Computed values

Task: estimate the r²SCAN result for monoclinic TlEuW$_2$O$_8$ (space group C2/c).
Answer: energy above the convex hull 0.0 meV per atom, cohesive energy 6.01 eV atom⁻¹, density 8.61 g/cm3 and ΔH$_f$ (incl. SOC) -2.416 eV atom⁻¹

Task: estimate the r²SCAN result for orthorhombic VMoSi (space group Ima2).
Answer: atomic volume 14 Å³/atom

Task: estimate the r²SCAN result for triclinic Y$_4$Ti$_3$O$_{12}$ (space group P$\bar{1}$).
Answer: valence-band separation E$_{v1}$ − E$_{v2}$ 0.05 eV

Task: estimate the r²SCAN result for monoclinic SrCa$_5$O$_6$ (space group C2/m).
Answer: incompressibility 112 GPa

Q: What does r²SCAN give for orthorhombic Rb$_3$Te (space group Pnma)?
A: The density is 2.83 g/cm3, the energy relative to competing phases is 95 meV per atom, the cohesive energy is 1.94 eV atom⁻¹ and the D(E$_F$) is 0.31 per eV per atom.

Q: What does GGA-PBEsol give for Mg3Cd3Se5Te (space group P3m1)?
A: The lowest zone-center optical phonon frequency (negative if imaginary) is 21.50 cm⁻¹.

Task: estimate the r²SCAN result for Th3Al2 (space group P4/mbm).
Answer: free-carrier plasma frequency 3.79 eV, rms Fermi velocity ⟨v_F²⟩^(1/2) 3.40 ×10⁵ m/s, product of resistivity and mean free path 13.1 ×10⁻¹⁶ Ω m², lowest free-carrier plasma energy 2.63 eV, maximum plasma frequency 5.41 eV and ρ × λ (best axis) 7.00 ×10⁻¹⁶ Ω m²

Q: What does HSE give for cubic Fe$_2$GeO$_4$ (space group Fd$\bar{3}$m)?
A: The formation energy per atom is -1.7 eV atom⁻¹.

Task: estimate the PET-OMat-S (machine-learned potential) result for tetragonal Li$_3$GaTe$_4$ (space group I$\bar{4}$2m).
Answer: atomic volume 30 Å³/atom

Q: What does r²SCAN+SOC give for the (110) surface of ScAuZnIn (space group F-43m) (7.0 Å film) (remark: doubtful)?
A: The density of states N(E) averaged over approximately E$_F$ ± 0.2 eV is 0.576 states/eV per atom.

Q: What does SevenNet-l3i5 (machine-learned potential) give for hexagonal FeCoPt$_2$Ni$_2$ (space group P$\bar{6}$m2) (at 6 GPa)?
A: The atomic volume is 12 Å³/atom.

Task: estimate the GGA-PBEsol result for trigonal RuNi$_3$Cu$_2$ (space group P3m1).
Answer: C13 128.0 GPa, C33 376.6 GPa, C44 81.16 GPa, largest atomic spin magnetic moment 0.607 μ_B, ν$_{VRH}$ 0.319 and aggregate compressional wave velocity V$_P$ 5.871 km s⁻¹

Task: estimate the HISS result for hexagonal LaZnSi (space group P6$_3$/mmc).
Answer: lowest zone-center optical phonon frequency (negative if imaginary) 108.8 cm⁻¹

Task: estimate the r²SCAN+rVV10 result for R-3m LiPb(11-20) on Cmcm Ca3VN3(100).
Answer: shortest interatomic distance across the interface 2.05 Å and interface dipole 1.68 eV

Task: estimate the r²SCAN+U result for orthorhombic Ag$_2$NiF$_4$ (space group Pbam) (at 300 K).
Answer: median v$_g$ (heat carriers, lowest-κ direction) 1.2 km s⁻¹ and median lifetime of heat-carrying phonons along the direction of lowest thermal conductivity 5.4 ps

Task: estimate the GGA-PBEsol result for cubic ordered Hf$_{0.75}$Ti$_{0.25}$O$_2$ (space group P$\bar{4}$3m).
Answer: optical dielectric constant 5.55, frequency of the softest optical mode at the Brillouin-zone center 102 cm⁻¹, maximum phonon frequency ω$_{max}$ at Γ (with NAC) 742 cm⁻¹ and mean wavenumber of the polar vibrational modes 178 cm⁻¹

Q: What does Boltzmann transport at a constant relaxation time (r²SCAN's bands fitted to HSE06's, with spin-orbit coupling) give for cubic ordered CsHg$_{0.5}$Cd$_{0.5}$Br$_3$ (space group Fm$\bar{3}$m) (temperature: 600, bands: hse06, doping: 21)?
A: The doping-optimized n-type power factor at 600 K for a 10 fs scattering time is 4.2 μW/(cm K²), the best-axis power factor S²σ at optimal electron doping at 600 K for a relaxation time of 10 fs is 4.2 μW/(cm K²), the best-to-worst-axis S²σ ratio at 600 K, at the electron concentration that maximises the best-axis S²σ is 1.0, the thermopower at 600 K for hole doping of 10²¹ cm⁻³ within the constant scattering time approximation is 93 μV/K, the conductivity mass for p-type doping of 10²¹ cm⁻³ at 600 K is 0.84 m₀ and the hole complexity factor at 600 K and p = 10²¹ cm⁻³ is 2.8.

Task: estimate the HSE06+SOC result for holes in BaAg2TiS4 (space group I222).
Answer: Seebeck coefficient (1e+18 cm⁻³ doping, 600 K) 464 μV/K, Seebeck coefficient (1e+19 cm⁻³ doping, 600 K) 270 μV/K and Seebeck coefficient (1e+20 cm⁻³ doping, 600 K) 106 μV/K

Task: estimate the r²SCAN+rVV10 with HSE06 band edges result for a hexagonal Sr(0001)/tetragonal Sr$_4$As$_2$O(101) stack (remark: this method failed a lab check: a barrier's change between two metals on one substrate).
Answer: barrier height Φ$_{Bn}$ 0.01 eV and barrier height Φ$_{Bp}$ 1.74 eV

Q: What does r²SCAN give for RhIr3Si2 (space group Pmc21)?
A: The second-order elastic constant C$_{44}$ is 119 GPa, the second-order elastic constant C$_{55}$ is 166 GPa and the second-order elastic constant C$_{66}$ is 116 GPa.

Q: What does r²SCAN give for monoclinic Hf$_3$Zr$_2$Pt$_2$ (space group C2/m)?
A: The G-modulus is 41.3 GPa, the Young's modulus (Y) is 113 GPa, the Poisson's ratio (μ) is 0.36, the density is 12.5 g/cm3, the bulk modulus of elasticity is 134 GPa and the universal anisotropy index A^U is 0.05.

Task: estimate the r²SCAN+rVV10 result for orthorhombic RbAu$_2$P (space group Cmcm).
Answer: nearest-neighbour bond length d(Au–P) 2.34 Å and nearest-neighbour bond length d(Rb–P) 3.46 Å

Q: What does r²SCAN+rVV10 with HSE06 band edges give for a vanadium substitutional on In in tetragonal AgCd$_2$InSe$_4$ (space group I$\bar{4}$2m) (in the growth that favours it most)?
A: The defect formation energy with E$_F$ halfway between the VBM and CBM is 0.77 eV.

Task: estimate the r²SCAN result for La2ZrIr4Ge3 (space group P-4m2).
Answer: interband ε$_2$ at 0.5 eV 37, interband ε$_2$ at 0.75 eV 31, interband ε$_2$ at 1 eV 26, interband ε$_2$ at 1.25 eV 19, interband ε$_2$ at 1.5 eV 16 and interband ε$_2$ at 2 eV 14